Computed values

With r2SCAN meta-GGA, we obtain for hexagonal CrNi7 in P-6m2, hexagonal a magnetic moment of 1.0 μB per atom.